According to MACE-MPA-0 (machine-learned potential), Ga2Al2NP3 in Cm has a volume of the conventional unit cell (16 atoms) of 297.7 Å³.
At the r2SCAN+D3(BJ) level, HfS2 in C2/m shows a cell volume V (12 atoms) of 271.2 Å³.